Computed values

crystal, symmetry, system, lab value, theory, remark, result
NbAuAl2, P4/mmm, +2% (100) biaxial strain, -, PBEsol+DMFT, -, largest lasting magnetic moment of any d shell in the paramagnetic regime 0.117 μ_B; maximum instantaneous local moment of a d shell 1.729 μ_B; QP mass enhancement 1.105
Mg8RhZn2, C2/m, -, -, DFT (r2SCAN), -, reflectance at a wavelength of 450 nm 74 %; reflectance at a wavelength of 550 nm 72 %; reflectance at a wavelength of 633 nm 72 %; reflectance at a wavelength of 650 nm 72 %
Pr3SiN3Se2, R-3, -, -, r²SCAN shifted to the HSE06 gap, -, zero-frequency electronic refractive index 2.46; high-frequency dielectric constant 6.05; refractive index n (λ = 589 nm) 2.60; optical birefringence (λ → ∞) 0.021; Δn at 589 nm 0.033; Vd 13
Ti3Ni4Sb4, I-42m, -, -, DFT (r2SCAN), -, rms vibrational amplitude of titanium along a single axis at T = 0 K 0.041 Å; rms vibrational amplitude of nickel along a single axis at T = 0 K 0.039 Å; rms vibrational amplitude of antimony along a single axis at T = 0 K 0.033 Å
Sr2AlHO3, I4mm, -, -, hybrid DFT (HSE06), -, calculated bandgap 5.2 eV
LiCu2VS4, P-42m, -, -, DFT-LDA, doubtful, static relative permittivity 7
perovskite NaCoF3, -, at T = 300 K, -, r²SCAN+U, -, lattice thermal conductivity along the a axis within a single 100 nm grain 2.2 W/m-K; lattice thermal conductivity along the b axis within a single 100 nm grain 2.4 W/m-K; lattice contribution to the thermal conductivity along c within one grain of size 100 nm 2.3 W/m-K
In3GaAl4SbAs7, Pm, +2.4% (100) biaxial strain, -, DFT (r2SCAN), -, mean atomic volume 26 A^3/atom
LiCo2Si, Fm-3m, in the LiRh2Si lattice, -, DFT (r2SCAN), without LO-TO splitting, top zone-centre optical mode 445 cm^-1
SrFeAl11, C2/m, -, -, DFT (r2SCAN), -, EFG Vzz (Sr) -1.34 ×10²¹ V/m²; asymmetry parameter of the electric field gradient at Sr 0.35; magnitude of CQ(Sr) 9.86 MHz; maximum strontium nuclear quadrupole resonance (NQR) frequency 1.63 MHz; EFG Vzz (Fe) 0.85 ×10²¹ V/m²; asymmetry parameter of the electric field gradient at Fe 0.01
SrSiV2O8(10-10), P-3, 9.2 Å thick layer, -, BEEF-vdW, -, surface IP 8.7 eV
Sr3WO6, P21/c, -, -, "derived from HSE06, and from the study of self-trapping (r²SCAN+rVV10, with the carrier's self-interaction removed), with any spin-orbit correction", -, calculated self-trapped electron level above the VBM (any SOC correction included in the gap) 3.20 eV
double perovskite Ba2ZnOsO6, -, -, -, DFT (r2SCAN), -, "real relative permittivity (n² − k²) at 633 nm 6.3; optical dielectric constant (imaginary part, 633 nm) 0.29"
TiS3, P21/m, structure relaxed with r2SCAN+rVV10, band gap = 1.3 eV, HSE06 with spin-orbit coupling, -, calculated Eg (direct) 1.10 eV
BaYF5, C2/c, -, -, DFT (r2SCAN), -, vibrational free energy at 50 K 43 meV/atom; vibrational free energy at 100 K 40 meV/atom; vibrational free energy at 200 K 27 meV/atom; vibrational free energy at 298 K 4 meV/atom; vibrational free energy at 600 K -109 meV/atom; vibrational free energy at 1000 K -316 meV/atom
Hf2ZrWN4, P3m1, -, -, MACE-MPA-0 (machine-learned potential), -, "C44 125.1 GPa; VRH Poisson's ratio 0.280; speed of sound (longitudinal, polycrystalline) 5.774 km/s; aggregate shear-wave velocity VS 3.192 km/s; Debye temperature (elastic) 470.3 K"
C16H9ClO4, P-1, -, -, r²SCAN+rVV10, -, effective hole mass at 9 degrees from the direction perpendicular to the a–c plane 4.6 mₑ; valence-band hole effective mass at an angle of 11° to the reciprocal axis a* 20 mₑ
LaPd8, I4/mmm, -, -, DFT (r2SCAN), -, calculated bandgap 0.0 eV
Ba2NCl, R3m, -, -, r²SCAN+rVV10, -, calculated bandgap 1.6 eV
Fe3Al2Pb, P-6m2, -, -, DFT (PBEsol), -, aggregate shear-wave velocity VS 3.014 km/s; Debye temperature (elastic) 397.7 K
Ba2Gd2O5, P4mm, -, -, r²SCAN shifted to the HSE06 gap, -, direct absorption onset at α = 1 μm⁻¹ 4.54 eV; calculated absorption onset energy minus bandgap 0.65 eV; direct absorption onset at α = 10 μm⁻¹ 5.34 eV; optical absorption coefficient for vertical transitions at a wavelength of 589 nm 0.00 per μm; photovoltaic efficiency limit of a 0.5 μm film from direct optical transitions 0.0 %
Ni3HfO5, Pc, -, -, r²SCAN+U, -, mean atomic volume 10 A^3/atom
SrCaCuAu, Amm2, -, -, DFT (r2SCAN), -, nearest-neighbour Cu–Au distance 2.64 Å; nearest-neighbour Ca–Au distance 3.09 Å; nearest-neighbour Sr–Cu distance 3.17 Å
BN, F-43m, "+3.6% uniaxial strain along [001], other dimensions held", -, hybrid DFT (HSE06), -, lowest zone-centre optic mode frequency (negative when imaginary) 1018 cm^-1